r²SCAN predicts that Al₉Ru₂ (#14) has a formation enthalpy of -0.38 eV per atom.
r²SCAN+rVV10 predicts that F₈H₂LiPt (#2) has a formation enthalpy of -1.80 eV per atom.